Computed values

Within PET-MAD-S 1.6 (machine-learned potential), ordered Mg0.5Zn0.5O (R3m, rhombohedral) (+1% (0001) biaxial strain) is found to have an energy relative to the unstrained cell of 2.106 meV/atom and a mean in-plane stress, positive in tension of 2.713 GPa. Within LAK, Li2TlPO4 (I-42m) (-1.5% uniaxial strain along [100]) is found to have an energy relative to the unstrained cell of 0.029 meV/atom and a uniaxial stress, positive in tension of -0.252 GPa.